Computed values

| crystal | space group | case | theory | result |
|---|---|---|---|---|
| Ba2La2CoTe2O12 | R-3 | - | r2SCAN+U | modulus of elasticity in shear 53.1 GPa; Young's modulus 137 GPa; Poisson's ratio 0.29; density 6.71 g/cm³; bulk modulus of elasticity 106 GPa; universal elastic anisotropy (A_U) 0.35 |
| Ba₃InRu₂O₉ | P6₃/mmc | neutral Ba vacancy (VBa), 4f position, fractional coordinates 1/3, 2/3, 0.09, barium-rich environment | r²SCAN | formation energy without structural relaxation 8.04 eV; net moment change 2 μB |
| GaPSeS₃ | P1 | F atom occupying a S lattice site (FS), Wyckoff site 1a, x = 0.59, y = 0.66, z = 0.74 | HSE | (+1/−1) level relative to the valence band maximum 1.64 eV; (+1/−1) level's depth below the conduction band minimum 1.50 eV |
| orthorhombic CuTe(001) deposited on orthorhombic GeS(100) | - | - | r2SCAN+rVV10 | d_min (film–substrate) 3.50 angstrom; interfacial dipole energy -0.17 eV |